{"compound": "Rb2NaKH4", "space_group": "Cmmm", "method": "hybrid DFT (HSE06)", "conventional cell volume [Å³]": 372.5, "number of formula units Z": 2}
{"compound": "RbK2Ag3Sb2", "space_group": "#166", "method": "PET-OMat-S+D3(BJ) (machine-learned potential)", "unit cell volume (hexagonal axes) [Å³]": 729.1, "number of formula units Z": 3}
{"compound": "Al4Ge4Te3S", "space_group": "Pm", "method": "rev-vdW-DF2", "volume of the unit cell [Å³]": 325.1, "number of formula units Z": 1}
{"compound": "rocksalt gadolinium arsenide", "method": "DFT (r2SCAN)", "cell volume V (Z = 4) [Å³]": 204.2, "volume per atom [Å³]": 25.53}